| crystal | space group | theory | remark | result |
|---|---|---|---|---|
| EuIrAl4Si2 | P4/mmm, No. 123 | DFT (r2SCAN) | - | mean interband ε2 from 800 to 2500 nm 28 |
| TiRh3 on 6H-SiC(000-1) | - | r²SCAN with HSE06 band edges | this method failed its lab check | electron barrier 2.34 eV; hole barrier 0.57 eV |